DFT results

Nd(OH)3·2H2O (Pnma) / a learned potential, harmonic, at constant volume, on a structure that the potential relaxed and DFT didn't / harmonic heat capacity at 298 K by a learned potential: 164 J/(mol K)